First-principles data

- LiAg4Zn4 (I4/mmm, #139): MACE-MPA-0 (machine-learned potential) unit cell volume (Z = 2) 285.9 Å³, volume per atom 15.88 Å³
- Mn2Pd5Sn (Pbam, #55): r2SCAN+rVV10 unit cell volume (Z = 2) 245.6 Å³
- ZnSiPSb (Cc, #9): GGA-PBEsol unit cell volume (16 atoms) 359.1 Å³
- ordered Cs2SbI0.5Br0.5Cl5 (P4mm, #99): HSEsol unit cell volume (18 atoms) 598.5 Å³
- TaPt2Ni (Pmmn): r2SCAN-L conventional cell volume (8 atoms) 118.0 Å³
- inverse spinel NiGa2O4 (Imma, #74): r2SCAN+U unit-cell volume (Z = 4) 282.5 Å³
- Sr2MnZnO2Te2 (Cm, #8): r²SCAN unit-cell volume 380.7 Å³, number of formula units Z 2
- YZr3 (P63/mmc, #194): HSE unit cell volume (8 atoms) 203.2 Å³
- Zn3HfTaN5 (P21): r²SCAN unit cell volume (Z = 2) 257.6 Å³
- SrTa2O6 (P-31m, #162): HSE unit cell volume (Z = 1) 130.3 Å³
- MnInGaS4 (P3m1, #156): r2SCAN+U+rVV10 unit cell volume 152.0 Å³, number of formula units Z 1
- BaSrAlNbO6 (F-43m, #216): r²SCAN cell volume V 490.4 Å³, number of formula units Z 4
- IrRhPt4Al4 (C2/m, #12): r²SCAN unit cell volume 301.4 Å³, number of formula units Z 2
- simple cubic Sb: r²SCAN unit cell volume 29.41 Å³, number of atoms in the cell 1
- InGa2N3 (Cm, #8): PET-OMat-S (machine-learned potential) conventional cell volume 315.5 Å³, number of formula units Z 4
- CsBr (P63/mmc, #194): WC cell volume V (Z = 2) 185.7 Å³
- Hf3Zr3Ru4Ir2 (P4/mmm): HSE conventional cell volume 205.8 Å³, number of formula units Z 1, volume per atom 17.15 Å³
- Mn2Th4Sb3N4 (I4/mmm, #139): r²SCAN unit cell volume 569.1 Å³, number of formula units Z 2
- CuSb2F8 (C2/m, #12): r2SCAN+U+rVV10 unit cell volume 329.6 Å³, number of formula units Z 2
- HfFeAl (Amm2, #38): r²SCAN unit cell volume 375.8 Å³, number of formula units Z 8, volume per atom 15.66 Å³
- TiWN2 (Pnma, #62): r²SCAN unit cell volume (16 atoms) 155.0 Å³
- MgCd2ZnO4 (P3m1, #156): GGA-PBEsol unit cell volume 112.0 Å³, number of formula units Z 1
- LaZn4In (Cmmm): r2SCAN+SOC unit cell volume (12 atoms) 232.9 Å³
- ordered Zr0.5Ti2.5Pt2Ni (Pm, #6): GGA-PBEsol cell volume V 184.7 Å³, number of atoms in the cell 12, volume per atom 15.39 Å³
- KGa3 (I-4m2, #119): r²SCAN unit-cell volume (Z = 6) 571.7 Å³
- Al5AgSe8 (F-43m, #216): rev-vdW-DF2 unit cell volume (Z = 4) 1257 Å³
- 1T-VS2: r2SCAN+D3(BJ) unit cell volume (3 atoms) 52.10 Å³
- Ir8Mg5CdSi2 (Amm2, #38): r²SCAN volume of the conventional unit cell 456.8 Å³, number of formula units Z 2, volume per atom 14.28 Å³
- IrAl2 (Fm-3m, #225): r²SCAN volume of the unit cell (12 atoms) 200.4 Å³
- Ba2SbGeAs (P21/m, #11): r²SCAN unit cell volume 344.5 Å³, number of atoms in the cell 10, volume per atom 34.45 Å³
- B1 RbBr: PBE+D3(BJ) unit cell volume 330.4 Å³, number of formula units Z 4, volume per atom 41.30 Å³
- MgAuIn (F-43m, #216): r²SCAN unit cell volume (Z = 4) 268.8 Å³, volume per atom 22.40 Å³